r2SCAN run on VW4 in I4/m, No. 87, dilute Cu impurity finished: enthalpy of dissolution per Cu atom = 1.86 eV, copper solution energy E_sol at saturation = 1.86 eV, lattice volume change per dissolved copper atom = -3.0 Å³, heat of solution at saturation minus that from the element = 0.00 eV
r2SCAN run on Fe3Co4Ga in P4/mmm, No. 123, dilute Cu impurity finished: enthalpy of dissolution per Cu atom = 0.63 eV, copper solution energy E_sol at saturation = 0.67 eV, lattice volume change per dissolved copper atom = 1.8 Å³, heat of solution at saturation minus that from the element = 0.04 eV
r2SCAN run on hexagonal VB2, dilute Cu impurity finished: enthalpy of dissolution per Cu atom = 1.28 eV, copper solution energy E_sol at saturation = 1.28 eV, lattice volume change per dissolved copper atom = 1.4 Å³, heat of solution at saturation minus that from the element = 0.00 eV
r2SCAN run on Ti3Ta3C5 in Cm, No. 8, dilute Cu impurity finished: enthalpy of dissolution per Cu atom = 3.41 eV, copper solution energy E_sol at saturation = 3.41 eV, lattice volume change per dissolved copper atom = -1.1 Å³, heat of solution at saturation minus that from the element = 0.00 eV